Calculated properties

PBEsol predicts that YZrCu2Ge2 (P-6m2) has a lowest Γ-point phonon frequency excluding acoustic modes (imaginary reported as negative) of 114.5 1/cm.
HSE06+D3(BJ) gives Hf3PtSe8 (P-3m1) a lowest Γ-point phonon frequency excluding acoustic modes (imaginary reported as negative) of 20.25 1/cm.
PET-MAD-S 1.6+D3(BJ) (machine-learned potential) predicts that Ba4SSe3 (Pmmm) has a lowest Γ-point phonon frequency excluding acoustic modes (imaginary reported as negative) of 57.86 1/cm, a lattice thermal conductivity (κ_xx + κ_yy + κ_zz)/3 at 300 K of 6.018 W/m-K and an isotopically pure lattice thermal conductivity κ_pure at 300 K, averaged over x, y and z of 6.086 W/m-K.
r2SCAN predicts that Al5N2AsSb2 (R3m) (remark: doubtful: it relaxed to a cell whose proportions differ from the given one's by over 8%) has a lowest Γ-point phonon frequency excluding acoustic modes (imaginary reported as negative) of 38.69 1/cm.
rVV10 gives PoSe2 (C2/m) a lowest Γ-point phonon frequency excluding acoustic modes (imaginary reported as negative) of 25.13 1/cm.
r2SCAN gives HfNb2N (P4/nmm) (+3% biaxial strain in the (001) plane, other dimensions held) a lowest Γ-point phonon frequency excluding acoustic modes (imaginary reported as negative) of 70.21 1/cm.
HSE06 predicts that MgBiS2I (C2/m) has a lowest Γ-point phonon frequency excluding acoustic modes (imaginary reported as negative) of 30.31 1/cm.
GFN1-xTB (tight binding) gives Sn2Ge9Pb (P3m1) a lowest Γ-point phonon frequency excluding acoustic modes (imaginary reported as negative) of 23.17 1/cm.
N12 gives Al3As2P (Imm2) a lowest Γ-point phonon frequency excluding acoustic modes (imaginary reported as negative) of 97.60 1/cm.
rVV10 gives ordered TeOI3.5Br0.5 (P1) a lowest Γ-point phonon frequency excluding acoustic modes (imaginary reported as negative) of 15.41 1/cm.
rev-vdW-DF2 gives CsKPdGe2 (P-6m2) a lowest Γ-point phonon frequency excluding acoustic modes (imaginary reported as negative) of 19.23 1/cm.
PBEsol gives Zr8Pt2AgAu (I4/mmm) (-2.4% biaxial strain in the (100) plane) a lowest Γ-point phonon frequency excluding acoustic modes (imaginary reported as negative) of 15.47 1/cm.
PBEsol gives ordered AgGe2Sb2.5As0.5 (Cm) a lowest Γ-point phonon frequency excluding acoustic modes (imaginary reported as negative) of 33.37 1/cm.
r2SCAN predicts that Ag2CdSiTe4 (I-42m) (on the lattice of Ag2ZnSiTe4) has a lowest Γ-point phonon frequency excluding acoustic modes (imaginary reported as negative) of 20.58 1/cm.
SevenNet-l3i5+D3(BJ) (machine-learned potential) gives Al3B3As4Sb2 (P3m1) (-0.75% biaxial strain in the (0001) plane) a lowest Γ-point phonon frequency excluding acoustic modes (imaginary reported as negative) of 33.19 1/cm.
PET-OMAD-S (machine-learned potential) predicts that Pt2Mo-type VNi2 (+3% uniaxial strain along [001]) has a lowest Γ-point phonon frequency excluding acoustic modes (imaginary reported as negative) of 191.8 1/cm.
PBEsol gives PdGe (P213) a lowest Γ-point phonon frequency excluding acoustic modes (imaginary reported as negative) of 64.94 1/cm.
HSE06+D3(BJ) predicts that AsNS2F6 (C2/m) (at 1 GPa) has a lowest Γ-point phonon frequency excluding acoustic modes (imaginary reported as negative) of 59.99 1/cm.
PET-MAD-S 1.6 (machine-learned potential) predicts that SrCd4 (I4/mmm) (on the lattice of SrIn4) has a lowest Γ-point phonon frequency excluding acoustic modes (imaginary reported as negative) of 36.34 1/cm.
r2SCAN gives MgHgC4N4S4 (I-4) (on the lattice of CdHgC4N4S4) a lowest Γ-point phonon frequency excluding acoustic modes (imaginary reported as negative) of 34.61 1/cm, an orientationally averaged electronic relative permittivity ε_r,∞ of 3.258, an isotropically averaged refractive index n(λ → ∞) of 1.805 and a Δn (n_e − n_o) of -0.183.
r2SCAN gives MgZrRu4 (F-43m) a lowest Γ-point phonon frequency excluding acoustic modes (imaginary reported as negative) of 57.69 1/cm.
rVV10 gives CrFe5Zn2 (I4/mmm) (remark: doubtful) a lowest Γ-point phonon frequency excluding acoustic modes (imaginary reported as negative) of 141.9 1/cm.
SG4 gives Cs3SeO4H (P-43m) a lowest Γ-point phonon frequency excluding acoustic modes (imaginary reported as negative) of 27.92 1/cm, an orientationally averaged electronic relative permittivity ε_r,∞ of 2.736, an isotropically averaged refractive index n(λ → ∞) of 1.654 and a Δn (n_e − n_o) of 0.000.
HSE06 gives BaCa4Cd (P4/mmm) (+3% biaxial strain in the (001) plane, other dimensions held) a lowest Γ-point phonon frequency excluding acoustic modes (imaginary reported as negative) of 37.27 1/cm.